According to HSE06, Ga3B2P3Sb2 (R3m) has a DOS within ~0.2 eV of E_F of 0.083 states/eV per atom.
At the r2SCAN level, indium beta-alumina (InAl11O17) shows a ρ_calc of 3.66 g/cm^3, a ΔE vs. competing phases of 38 meV atom⁻¹ and a cohesion energy of 6.26 eV/atom.
According to PET-OMAD-S (machine-learned potential), NbTiWSi6 (P2, monoclinic) has a G_Hill of 123.0 GPa, a Hill Young's modulus E_H of 297.3 GPa, a ν_H of 0.208, a v_L (polycrystal) of 7.114 km/s, a polycrystalline shear wave velocity of 4.318 km/s and an elastic-constant Debye temperature T_D of 592.4 K.
According to r2SCAN+rVV10, RbZnIBr2 (P21/m) has an electric field gradient V_zz at Rb of 2.27 ×10²¹ V/m², a quadrupole asymmetry parameter for rubidium of 0.21, an abs(C_Q) for Rb of 7.34 MHz, a highest nuclear quadrupole resonance frequency of rubidium of 3.70 MHz, an electric field gradient V_zz at Zn of 10.5 ×10²¹ V/m² and a quadrupole asymmetry parameter for zinc of 0.13.
According to r2SCAN shifted to the HSE06 gap, calcium hydrogen difluoride (Fddd, orthorhombic) has a lowest photon energy with direct absorption coefficient α_dir ≥ 1 μm⁻¹ of 10.46 eV, a calculated blueshift of the absorption onset from the bandgap of 0.31 eV, a lowest photon energy with direct absorption coefficient α_dir ≥ 10 μm⁻¹ of 10.97 eV, an α_direct at λ = 589 nm of 0.00 per μm and a limiting efficiency of a 0.5-micrometre-thick solar cell based on the direct absorption spectrum of 0.0 %.
According to r2SCAN, FeCo3Ni2 (P2/m) has a lowest zone-center optical phonon frequency (negative if imaginary) of 75.16 cm-1.
At the r2SCAN with HSE06 band edges level, a N_O center in stillwellite-type barium borophosphate (growth environment most conducive to this defect, lattice site 6c (0.14, 0.32, 0.96)) shows a formation energy at the VBM for charge state 0 of 2.43 eV and a formation energy at the VBM for charge state -1 of 4.79 eV.
At the r2SCAN level, the (101) surface of FeSi2 (P4/mmm) shows a specific surface energy of 1.67 J m⁻².
At the r2SCAN level, Cu4O(PO4)2 (Pnma, orthorhombic) (at a temperature of 300 K) shows a force from third-order IFCs as % of that from second-order IFCs at classical thermal displacements of 15, a percentage contribution of four-phonon processes to the scattering of heat-carrying phonons of 23 and a percent of lattice heat conduction due to interband phonon tunneling of 43.
According to r2SCAN, Pd4AgAu5 (P4/mmm, tetragonal) has a N(E_F) of 0.32 per eV per atom.
According to r2SCAN+rVV10, Gd(OH)2Br (P21/m, monoclinic) has a mean Bader atomic volume of gadolinium of 14.7 Å3, a mean Bader atomic volume of oxygen of 13.2 Å3, a mean Bader atomic volume of hydrogen of 2.2 Å3 and a mean Bader atomic volume of bromine of 30.4 Å3.
At the r2SCAN+U level, CoMn2O4 (I41/amd) shows a heat capacity per unit mass at constant volume and 298 K of 0.572 J/(g K).
According to r2SCAN+rVV10, Mg2Sn2AsP3 (C2, monoclinic) (remark: without LO-TO splitting) has a highest-frequency Γ mode without LO–TO splitting of 362 cm-1.
At the HSE06 level, Li2HgSnF8 (Cmmm, orthorhombic) shows a calculated band-gap energy of 4.80 eV.
According to v2-sregTM, a P_N center (site 1 of 6) in Hf3Zr2TaN6 (P3m1, trigonal) (16.7% P-doped) has a DOS within ~0.4 eV of E_F of 0.317 states/eV per atom.
At the r2SCAN level, CuScSnSe3 (P21/m, monoclinic) shows a ΔE(VB1–VB2) of 0.00 eV.
According to r2SCAN, Nb2MoO8 (P1, triclinic) has an electric field gradient V_zz at Mo of 8.65 ×10²¹ V/m², a quadrupole asymmetry parameter for molybdenum of 0.99, an abs(C_Q) for Mo of 4.60 MHz and a highest nuclear quadrupole resonance frequency of molybdenum of 1.22 MHz.
According to r2SCAN+rVV10, Ag5ICl8 (I-4m2, tetragonal) has an electric field gradient V_zz at I of -145 ×10²¹ V/m², a quadrupole asymmetry parameter for iodine of 0.00, an abs(C_Q) for I of 2417 MHz and a highest nuclear quadrupole resonance frequency of iodine of 725 MHz.
At the r2SCAN level, Mg3Au4Zn7 (C2/m, monoclinic) shows a shortest Au–Zn distance of 2.59 Å, a shortest Zn–Zn distance of 2.59 Å, a shortest Mg–Zn distance of 2.77 Å and a shortest Mg–Au distance of 2.78 Å.
According to r2SCAN, Y4AuTe (Pnma, orthorhombic) has a saturation magnetization of 0.068 T and a P(E_F) of -22 %.
At the r2SCAN+rVV10 level, BaCaZnP2 (Cmc21, orthorhombic) (at a temperature of 300 K) shows a κ_L along a in a single 100 nm grain of 2.6 W/mK, a lattice thermal conductivity along the b axis within a single 100 nm grain of 1.3 W/mK and a lattice thermal conductivity along the c axis within a single 100 nm grain of 1.8 W/mK.
According to PET-MAD-S 1.6 (machine-learned potential), Ba2Ca7Se3Te6 (Cm, monoclinic) has a polycrystalline shear wave velocity of 2.364 km/s and an elastic-constant Debye temperature T_D of 244.3 K.
At the r2SCAN level, CrO(PO4) (P4/n, tetragonal) shows a μ_0M (r2SCAN) of 0.15 T.
According to r2SCAN+rVV10 with HSE06 band edges, As on Ge's site in MgGeSb2 (I-42d) has a no. of unpaired e⁻ (charge +1) of 0.00, a no. of unpaired e⁻ (charge 0) of 1 and a no. of unpaired e⁻ (charge -1) of 0.00.
At the r2SCAN level, CaSnGe (Cmcm, orthorhombic) shows a wavelength at the reflectance minimum of 430 nm and a reflectivity at the dip wavelength of 46 %.
According to r2SCAN+rVV10, PbCe4S8 (C2/m) has an electric field gradient V_zz at Pb of -13.5 ×10²¹ V/m² and a quadrupole asymmetry parameter for lead of 0.11.
According to r2SCAN+U shifted to the HSE06 gap, Cs2KU2O7 (Cmcm, orthorhombic) has a lowest photon energy with direct absorption coefficient α_dir ≥ 1 μm⁻¹ of 4.35 eV, a calculated blueshift of the absorption onset from the bandgap of 1.51 eV, a lowest photon energy with direct absorption coefficient α_dir ≥ 10 μm⁻¹ of 4.61 eV, an α_direct at λ = 589 nm of 0.00 per μm and a limiting efficiency of a 0.5-micrometre-thick solar cell based on the direct absorption spectrum of 0.3 %.
At the r2SCAN+rVV10 level, C16H14Cl2O2 (P-1) shows an E_above_hull of 223 meV atom⁻¹, a cohesion energy of 4.97 eV/atom and a ρ_calc of 1.49 g/cm^3.
According to r2SCAN+rVV10, Fd-3m ZnGa2O4(110) on Fd-3m MgAl2O4(110) has a work of separation of 4.48 J m⁻², a minimum interfacial distance of 1.91 Å and an interface dipole barrier of 0.865 eV.
According to r2SCAN, Zr4AuC2 (Cmcm, orthorhombic) has an electric field gradient V_zz at C of -0.22 ×10²¹ V/m² and a quadrupole asymmetry parameter for carbon of 0.23.
According to r2SCAN, Ca2Al3Si3O13 (P21/m) has a mean atoms-in-molecules (AIM) charge on Ca of 1.65 e, a mean atoms-in-molecules (AIM) charge on Al of 2.60 e, a mean atoms-in-molecules (AIM) charge on Si of 3.32 e and a mean atoms-in-molecules (AIM) charge on O of -1.62 e.
According to PET-OMAD-S (machine-learned potential), LaSr4 (R-3m, rhombohedral) has a lowest zone-center optical phonon frequency (negative if imaginary) of 71.13 cm-1.